DFT results

Q: What does rVV10 give for rhombohedral S8Sn3Zr (R-3m) (on the lattice of ZrSn3Se8) (remark: without LO-TO splitting)?
A: The maximum zone-center phonon frequency (no LO-TO splitting) is 283 1/cm.

Task: estimate the DFT-PBEsol result for VO(OH) (I4/m).
Answer: theoretical VBM–CBM gap 0.00 eV

Task: estimate the HSE06 with spin–orbit coupling result for holes in rhombohedral Bi2Se3 (R-3m).
Answer: peak τ-scaled power factor σS²/τ at 300 K under the constraint abs(S) ≥ 100 μV K⁻¹ 17 ×10¹⁰ W/(m K² s)

Task: estimate the r2SCAN+U+rVV10 result for cubic Cl8Rb6V (Fm-3m).
Answer: formation energy relative to the convex hull 42 meV/atom and density ρ 2.67 g/cm^3

Task: estimate the DFT-r2SCAN result for hexagonal Cu2Mg3RhY3 (P-62m).
Answer: bare Drude plasma energy 3.39 eV, lowest unscreened intraband plasma energy over electric-field directions 2.73 eV, energy of the lowest-lying plasmon 11.98 eV, Q_LSP (−ε′/ε″) at 633 nm 0.58, fraction of incident sunlight absorbed by an opaque specimen 36 % and VLT (10 nm film) 38 %

Task: estimate the DFT-r2SCAN result for cubic CoCr4MnS8 (F-43m).
Answer: number of electrons in occupied 3d states per Co atom 7.4, VBM-referenced center of mass of the occupied Co 3d partial DOS -2.39 eV, number of electrons in occupied 3d states per Mn atom 5.3, VBM-referenced center of mass of the occupied Mn 3d partial DOS -3.00 eV, number of electrons in occupied 3d states per Cr atom 4.7 and VBM-referenced center of mass of the occupied Cr 3d partial DOS -2.23 eV

Task: estimate the DFT-r2SCAN result for tetragonal Ag2CaNpS4 (I-4m2).
Answer: N_v at 300 K 5.5e+19 per cm³, energy offset ΔE to the next same-spin valence band 0.01 eV and energy separation between the spin-up and spin-down valence-band maxima 0.02 eV

Q: What does r2SCAN+rVV10 with HSE06 band edges give for Te vacancy in tetradymite-type Sb2Te2Se (R-3m) (in the growth that favours it most) (remark: further charges may be stable)?
A: The formation energy (charge +2, Fermi level at VBM) is 0.99 eV and the formation energy (charge 0, Fermi level at VBM) is 1.34 eV.